DFT results

* Sr3IrN (Cmcm), no spin: r2SCAN meta-GGA ρ 6.32 g/cm3, cohesive energy of the solid 3.80 eV atom⁻¹, electronic DOS g(E_F) 0.22 per eV per atom
* LaOBr (P4/nmm): r2SCAN+D3 ρ 6.11 g/cm3, energy relative to competing phases -177 meV/atom [observed: density = 6.11 g/cm³ (PbFCl type, X-ray density from lattice constants, X-ray diffraction)]
* orthorhombic CuHgSeI (Pna2₁): r2SCAN+rVV10 ρ 7.07 g/cm3, energy relative to competing phases 14 meV/atom, cohesive energy of the solid 2.50 eV atom⁻¹
* tetragonal TaVW₄Al₂ (P4̄m2): r2SCAN meta-GGA ρ 13.79 g/cm3, energy relative to competing phases 30 meV/atom, cohesive energy of the solid 6.61 eV atom⁻¹, electronic DOS g(E_F) 0.36 per eV per atom